crystal & space group & method & result \\
\hline
ScZr2Ti3N6 & C2/m & r2SCAN & energy above hull 48 meV/atom; cohesive energy 6.80 eV/atom; states at Fermi level 0.36 per eV per atom; unenhanced Sommerfeld coefficient 10.2 mJ/(mol K²); density 5.92 g/cm³ \\
Ni3IrZn4 & Pmmm & r2SCAN & energy above hull 4 meV/atom; cohesive energy 3.62 eV/atom; states at Fermi level 0.27 per eV per atom; unenhanced Sommerfeld coefficient 5.12 mJ/(mol K²); density 10.77 g/cm³; formation energy with spin-orbit coupling -0.246 eV/atom \\
AlAm3O5 & I4/mcm & r2SCAN & energy above hull 53 meV/atom; cohesive energy 5.80 eV/atom; states at Fermi level 0.64 per eV per atom; unenhanced Sommerfeld coefficient 13.59 mJ/(mol K²); density 11.13 g/cm³; formation energy with spin-orbit coupling -3.049 eV/atom \\
Sc3Se2S2 & C2/m & r2SCAN & energy above hull 14 meV/atom; cohesive energy 5.38 eV/atom; states at Fermi level 0.35 per eV per atom; unenhanced Sommerfeld coefficient 5.81 mJ/(mol K²); density 3.89 g/cm³ \\